DFT results

With r2SCAN+rVV10, we obtain for a (010) slab of BaSn2S5 (Pccn) (outermost layer S, subsurface Sn, from the bulk band edges) a surface electron affinity of 4.5 eV.
With optB88-vdW, we obtain for Ta3W2Ru (P4/mmm) (remark: doubtful: it includes the strain energy of another functional's geometry) a formation energy of -0.2 eV/atom.
With r²SCAN, we obtain for Zr8Ta (I4/mmm) a states at the Fermi level per eV per atom of its element (Zr 4d) of 1.23 and a states at the Fermi level per eV per atom of its element (Ta 5d) of 1.18.
With r2SCAN+rVV10, we obtain for C4H10O2SSn (Pnma) a density of 2.06 g/cm³.